Simulation summary

SrLaGaO4 (space group I4mm), Mg on Ga's site, in the growth that favours it most
functional: r2SCAN with HSE06 band edges
remark: further charges may be stable
formation energy with Fermi level at valence band top (charge +1): 1.23 eV
formation energy with Fermi level at valence band top (charge -1): 1.94 eV

SnGe3Si2N8 (space group C2/m, No. 12), Vac_Ge[0] center (4-fold site), 28-site supercell
functional: PBEsol
remark: doubtful: the cell isn't fully relaxed
net spin moment of the cell: 0.039 μB
largest spin moment on one atom: 0.395 μB

hexagonal lanthanum(III) oxide (space group P-3m1, No. 164), Ge_La–O_i
functional: HSE06
remark: some electrons of Ge_La–O_i(-5) may be the host's own; the host may rearrange around Ge_La–O_i(-5)
binding energy (positive if they attract) (Ge_La(-3) + O_i(-2) → Ge_La–O_i(-5)): -0.12 eV

Cmcm ZrSi(010) on Pm-3m SrTiO3(100)
functional: r2SCAN+rVV10
remark: this method failed a lab check: work of separation
work of separation: 1.95 J/m²

Ba3SrZn2W2O12 (space group R3m, No. 160), La_Sr center
functional: r2SCAN with HSE06 band edges
remark: further charges may be stable
transition level above valence band (+1/0): 3.80 eV
transition level below conduction band (+1/0): 0.69 eV

KScSe2 (space group R-3m, No. 166)
functional: r2SCAN+rVV10
field gradient Vzz (K): -2.05 ×10²¹ V/m²
field gradient's asymmetry (K): 0.00
quadrupole coupling size (K): 2.99 MHz
highest NQR line (K): 1.50 MHz
field gradient Vzz (Sc): 0.20 ×10²¹ V/m²
field gradient's asymmetry (Sc): 0.00

Ca5Pd2Ag (space group I4/mcm, No. 140)
functional: r2SCAN
nearest neighbours (Pd–Pd): 2.80 Å
nearest neighbours (Ca–Pd): 3.01 Å
nearest neighbours (Ca–Ag): 3.33 Å

CaMg5Sn6 (space group C2/m, No. 12), (010)-oriented surface, 14.3-Å-thick slab
functional: HSE06
computed band gap: 0.00 eV

U2RhSi3 (space group P6/mmm, No. 191)
functional: r2SCAN
plasma frequency: 1.46 eV
rms Fermi velocity: 1.28 ×10⁵ m/s
resistivity times mean free path: 32.9 ×10⁻¹⁶ Ω m²
lowest plasma frequency: 1.44 eV
highest plasma frequency: 1.50 eV
resistivity times mean free path along best axis: 31.8 ×10⁻¹⁶ Ω m²

HfZr2TiS4O4 (space group C2)
functional: rMS-RPBEl
volume: 18.7 Å³ per atom

TiNbPdAl (space group P4mm)
functional: r2SCAN
reflectance (450 nm): 51 %
reflectance (550 nm): 57 %
reflectance (633 nm): 59 %
reflectance (650 nm): 59 %

ScHfV2P2 (space group I4mm, No. 107)
functional: r2SCAN+SOC
formation energy: -1.18 eV per atom

WAg (space group Pm-3m), at 9 GPa
functional: PBEsol
volume: 15.4 Å³ per atom

MnRh3Sb4 (space group P2/m, No. 10)
functional: r2SCAN+rVV10
density: 9.11 g/cm³
cohesive energy: 4.45 eV/atom
states at Fermi level: 0.483 per eV per atom

cubic Cu(100)/tetragonal Ca4As2O(101) interface, lattice match 3
functional: r2SCAN+rVV10
shortest distance across: 2.52 Å
interface dipole: 2.57 eV

SrCaAs2 (space group P-62m)
functional: r2SCAN and r2SCAN+rVV10
remark: signs depend on the cell's orientation
ions' part of the Pockels coefficient (r11): 0.18 pm/V

CdSnGeAsP (space group P1, No. 1)
functional: r2SCAN
mean Bader basin volume (Cd): 22.1 Å³
mean Bader basin volume (Sn): 24.9 Å³
mean Bader basin volume (Ge): 20.9 Å³
mean Bader basin volume (As): 27.2 Å³
mean Bader basin volume (P): 25.6 Å³

Ba2CuO2Se (space group P4/mmm, No. 123)
functional: r2SCAN
net magnetic moment: 0.00 μB per atom

Ca3PdAl3Si2 (space group P-62m, No. 189)
functional: r2SCAN
mean Bader basin volume (Ca): 13.4 Å³
mean Bader basin volume (Pd): 31.7 Å³
mean Bader basin volume (Al): 14.1 Å³
mean Bader basin volume (Si): 33.2 Å³

Sc6IrAg5 (space group Immm, No. 71)
functional: r2SCAN
states at the Fermi level: 0.69 per eV per atom

C16H8Cl2Cu2N4O2 (space group P-1, No. 2), conduction electrons
functional: r2SCAN + spin-orbit coupling
remark: The undoped crystal's own electrons and holes change the coefficient by 10 μV/K or more up to 10¹⁹ per cm³ at 300 K, up to 10²⁰ at 600 K and up to 10²¹ at 900 K, and the second set's often at heavier doping and lower temperature too. Those values, of which some even have their sign reversed, hang on the gap, and on giving electrons and holes the same relaxation time. r2SCAN usually makes a gap too narrow. HSE06 gives these bands a gap of 0.80 eV; The electrons are so heavy that they may hop rather than move in bands, which the calculation assumes
highest power factor over relaxation time (300 K): 2.7 ×10¹⁰ W/(m K² s)
highest power factor over relaxation time (600 K): 1.6 ×10¹⁰ W/(m K² s)
highest power factor over relaxation time (900 K): 0.063 ×10¹⁰ W/(m K² s)

Co8Ir (space group I4/mmm, No. 139)
functional: r2SCAN
vibrational free energy (50 K): 36 meV/atom
vibrational free energy (100 K): 34 meV/atom
vibrational free energy (200 K): 19 meV/atom
vibrational free energy (298 K): -6 meV/atom
vibrational free energy (600 K): -124 meV/atom
vibrational free energy (1000 K): -341 meV/atom

hexagonal WC(11-20)/tetragonal Ba3SiO5(110) interface
functional: r2SCAN+rVV10
shortest distance across: 1.88 Å
interface dipole: 3.18 eV

caesium manganese bromide (CsMnBr3) (space group P63/mmc, No. 194)
functional: PBEsol
remark: not the ground state
net magnetic moment: 1.00 μB per atom

Ag2ZnSiS4 (space group Pc, No. 7), Vac_Si center, growth conditions giving the lowest defect formation energy
functional: r2SCAN with HSE06 band edges
remark: further charges may be stable
formation energy with Fermi level at valence band top (charge +3): 1.58 eV
formation energy with Fermi level at valence band top (charge +2): 0.64 eV
formation energy with Fermi level at valence band top (charge +1): 1.42 eV
formation energy with Fermi level at valence band top (charge 0): 2.36 eV
formation energy with Fermi level at valence band top (charge -1): 3.77 eV
formation energy with Fermi level at valence band top (charge -2): 5.58 eV

In2O(PO4) (space group P-1), holes
functional: r2SCAN + spin-orbit coupling
Seebeck coefficient at 300 K (doping 1e+18 per cm³): 705 μV/K
Seebeck coefficient at 300 K (doping 1e+19 per cm³): 507 μV/K
Seebeck coefficient at 300 K (doping 1e+20 per cm³): 311 μV/K
Seebeck coefficient at 300 K (doping 1e+21 per cm³): 126 μV/K

Ba7Ca2Mn3V2O20 (space group R-3m)
functional: r2SCAN+U
electron density of states mass: 9.0 m_e
effective density of conduction states at 300 K: 6.8e+20 per cm³
distance to the next conduction band of its spin: 0.00 eV
hole mass: 2.9 m_e
hole density of states mass: 2.7 m_e
effective density of valence states at 300 K: 1.1e+20 per cm³

Sn5W8O22 (space group P63/m, No. 176), S_O center, 2a site at x = 0, y = 0, z = 0.25, growth conditions giving the lowest defect formation energy
functional: r2SCAN with HSE06 band edges
formation energy with Fermi level in mid gap: 1.23 eV

BaCaMgAsP (space group Cmc21, No. 36), Vac_P center
functional: DD-RSH-CAM
remark: further charges may be stable
transition level above valence band (+2/+1): 0.32 eV
transition level below conduction band (+2/+1): 1.14 eV
transition level above valence band (+1/0): 1.45 eV
transition level below conduction band (+1/0): 0.02 eV

Y4AuTeSe2 (space group P2/m, No. 10)
functional: r2SCAN+rVV10
absorption of a small sphere in water (400 to 700 nm): 26 μm²/μm³
absorption of a small sphere in water (700 to 1350 nm): 11 μm²/μm³

ScPdAg (space group Cmcm, No. 63)
functional: r2SCAN
unscreened plasma energy of free electrons: 4.26 eV
least unscreened plasma energy over polarisations: 2.54 eV
lowest plasmon: 10.49 eV
plasmonic quality −ε1/ε2 at 633 nm: 0.26
sunlight absorbed by an opaque piece: 45 %
daylight through a 10 nm film: 37 %

VSe3 (space group Cmcm, No. 63), P = 1 GPa
functional: rev-vdW-DF2
density of states within about 0.2 eV of the Fermi level: 0.442 states/eV per atom